Calculated properties

strontium zinc platinum oxide Sr3ZnPtO6 (No. 167), Li on the Zn site, in the growth environment that most promotes this defect | r²SCAN with HSE06 band edges (remark: further charges may be stable) | formation energy with the Fermi level at midgap -1.15 eV